rhombohedral Ho₂GeI₂ (space group R-3m) was studied in r2SCAN+rVV10, where its formation energy from the elements equals -1.43 eV atom⁻¹.